Calculated properties

Crystal & Space group & Method & Calculated least direct gap by G0W0 with spin-orbit coupling [eV] & Calculated excess of the least direct gap over the band gap by G0W0 with spin-orbit coupling [eV] \\
\hline
tetragonal Ba$_3$Hf$_2$O$_7$ & I4/mmm & G₀W₀@r2SCAN (with r2SCAN's spin-orbit coupling added) & 5.72 & 0.05 \\